compound, symmetry, system, method, ⟨δ⟩ relative to InSb [mm/s]
Al2 Ba2 La1 Sb4, C2/m, antimony-121 Mössbauer spectra, r2SCAN+rVV10, 0.75
Ir4 Mg1 Sb3 Sr2, P-4m2, antimony-121 Mössbauer spectra, r2SCAN, 2.45
Au1 Sb3 Se3, P21/m, antimony-121 Mössbauer spectra, r2SCAN+rVV10, -3.84
Os1 Ru1 Sb4, P2/m, antimony-121 Mössbauer spectra, r2SCAN, 0.19
Rh6 Sb4 Sc1, P-6m2, antimony-121 Mössbauer spectra, r2SCAN, 2.34
Ba2 Sb4 Sn2 Sr1, C2/m, antimony-121 Mössbauer spectra, r2SCAN+rVV10, -0.49
Hf1 Sb2, P4/nmm, antimony-121 Mössbauer spectra, r2SCAN, -0.13
Ac2 Ca3 O14 Sb3, C2/m, antimony-121 Mössbauer spectra, r2SCAN, 7.98
LaFeSb2, Pmma, 121Sb Mössbauer spectrum, r2SCAN, 0.34
La2 Mn1 Pd3 Sb4, P-4m2, antimony-121 Mössbauer spectra, r2SCAN, 0.74
KPdSb2, R3m, 121Sb Mössbauer spectrum, r2SCAN+rVV10, -0.55